Calculated properties

r²SCAN+D3(BJ) predicts that ZrSSe in P3m1 has a cell volume of 72.29 Å³ and a number of atoms in the cell of 3.